Computed values

Within r2SCAN meta-GGA, orthorhombic IrCsPoO6 (Imma) is found to have a states at the Fermi level of 0.22 per eV per atom.
Holes in rock-salt ErSb (Fm-3m) was studied in HSE06 hybrid DFT, where its Seebeck coefficient at 300 K (doping 1e+18 per cm³) equals -5 μV/K, its Seebeck coefficient at 300 K (doping 1e+19 per cm³) equals -5 μV/K, its Seebeck coefficient at 300 K (doping 1e+20 per cm³) equals -4 μV/K and its Seebeck coefficient at 300 K (doping 1e+21 per cm³) equals 4 μV/K.